Computed values

Crystal, Space group, Functional, Result
Au6 Hf1 Nb2, No. 166, r2SCAN, energy above hull (E_hull) 27 meV/atom; cohesion energy 4.71 eV/atom; electronic density of states at the Fermi level N(E_F) 0.32 per eV per atom; unrenormalised electronic heat capacity coefficient 6.84 mJ/(mol K²); calculated density 16.24 g/cm^3; E_form (SOC) -0.337 eV/atom
Sc1 Y2, No. 8, r2SCAN, energy above hull (E_hull) 45 meV/atom; cohesion energy 4.04 eV/atom; electronic density of states at the Fermi level N(E_F) 0.86 per eV per atom; unrenormalised electronic heat capacity coefficient 6.06 mJ/(mol K²); calculated density 4.01 g/cm^3
In5 Pd2 Sc4, No. 10, r2SCAN, energy above hull (E_hull) 34 meV/atom; cohesion energy 3.96 eV/atom; electronic density of states at the Fermi level N(E_F) 0.58 per eV per atom; unrenormalised electronic heat capacity coefficient 15.1 mJ/(mol K²); calculated density 6.84 g/cm^3
NaCl-type neptunium monotelluride (NpTe), -, r2SCAN+rVV10, energy above hull (E_hull) 0.0 meV/atom; cohesion energy 4.96 eV/atom; electronic density of states at the Fermi level N(E_F) 0.80 per eV per atom; unrenormalised electronic heat capacity coefficient 3.76 mJ/(mol K²); calculated density 9.82 g/cm^3; E_form (SOC) -1.140 eV/atom